First-principles data

Bi₂NiRuZr₂ (I-42d) / r2SCAN + SOC (remark: The undoped crystal's own electrons and holes change the coefficient by 10 μV/K or more up to 10¹⁸ per cm³ at 600 K and up to 10¹⁹ at 900 K, and the second set's often at heavier doping and lower temperature too. Those values, of which some even have their sign reversed, hang on the gap, and on giving electrons and holes the same relaxation time. HSE06 gives these bands a gap of 0.67 eV) / intrinsic thermopower at 300 K 11 μV/K / intrinsic thermopower at 600 K -31 μV/K / intrinsic thermopower at 900 K -54 μV/K
Ga₄O₉V₂ (P-3c1) / r2SCAN+U / vibrational free energy at 50 K 70 meV atom⁻¹ / vibrational free energy at 100 K 69 meV atom⁻¹ / vibrational free energy at 200 K 62 meV atom⁻¹ / vibrational free energy at 298 K 48 meV atom⁻¹ / vibrational free energy at 600 K -30 meV atom⁻¹ / vibrational free energy at 1000 K -188 meV atom⁻¹
Sr4Pt2Ag (R-3m) / r2SCAN / Pt 5d electron count per atom (filled states) 9.6 / occupied Pt 5d band centre relative to E_F -2.85 eV / Ag 4d electron count per atom (filled states) 9.9 / occupied Ag 4d band centre relative to E_F -5.30 eV
GeNiO₆Te (P4₂nm), gap: HSE06, wavelength: 413, thickness: 200 / r2SCAN+U with independent particles and HSE06's gap, where absorption reaches 1 per μm (remark: 0.77 eV above the gap) / photon energy at which the absorption coefficient reaches 1 μm⁻¹ 3.47 eV
AgSnAsTe3 (P21/m) / HSE06 + SOC / σ/τ at zero doping and T = 300 K 0.00016 ×10¹⁸ per Ω m s / σ/τ at zero doping and T = 600 K 0.084 ×10¹⁸ per Ω m s / σ/τ at zero doping and T = 900 K 0.82 ×10¹⁸ per Ω m s
(11-20) Ni₃Pt₄ surface (R3), terminated by Ni over Pt, Ni and Pt and, on the other side, terminated by Ni over Pt and Pt / r2SCAN / mean specific surface energy 1.93 J m⁻² / average of the principal surface stresses (mean of both faces, tension positive) 1.4 N/m
Ce₉O₂₀Y (P-1) / r2SCAN / Ce 5d electron count per atom (filled states) 1.3 / occupied Ce 5d band centre relative to E_F -2.47 eV / Ce 4f electron count per atom (filled states) 0.9 / occupied Ce 4f band centre relative to E_F -0.94 eV / Y 4d electron count per atom (filled states) 1.1 / occupied Y 4d band centre relative to E_F -2.10 eV
amorphous Al68Mg22Si10 oxide / r2SCAN+rVV10 (remark: a learned potential made the glass) / mass density ρ_m 3.06 g/cc
PdSi3P2 (P1) / r2SCAN shifted to the HSE06 gap / refractive index at 589 nm at 33° to the c axis 4.46 / index of refraction at 24° to the a-axis for a wavelength of 589 nm 4.83 / principal refractive index at 589 nm (27° from b) 5.26
PbGaO(BO3) (Pnma) / r2SCAN / isochoric specific heat capacity (298 K) 0.340 J g⁻¹ K⁻¹
SrY3In2 (Pmc21) / r2SCAN / mean Sr Bader volume 21.5 Å^3 / mean Y Bader volume 21.5 Å^3 / mean In Bader volume 47.4 Å^3
S₄SeZn₅ (I-4m2), Al_Zn defect, site multiplicity 4, Wyckoff letter e, coordinates 0 0 0.4 / HSE06 / (+/0) level relative to the valence band maximum 3.01 eV / (+/0) level's depth below the conduction band minimum 0.03 eV
Ba₃Fe₂O₈Ti (Ama2) / r2SCAN+U shifted to the HSE06 gap / long-wavelength index of refraction 2.14 / high-frequency dielectric constant 4.56 / index of refraction n for 589 nm light 2.22 / long-wavelength birefringence 0.026 / optical anisotropy Δn (589 nm) 0.034 / Abbe number (ν_d) 16
O₁₂SbSn₂Ta₃ (P1) / HSEsol (remark: doubtful: it includes the strain energy of another functional's geometry) / SnSb₂O₆–SnTa₂O₆ mixing energy (C2/c endmembers as reference) -12.54 meV atom⁻¹
CaAgBi (P-62m) / r2SCAN+rVV10 / real dielectric function ε_1(633 nm) 24 / imaginary part of the dielectric constant at a wavelength of 633 nm 17
Ba3Sr2Au4 (C2/m) / r2SCAN / bulk resistivity times mean free path along the axis where the product is largest 34.6 ×10⁻¹⁶ Ω m²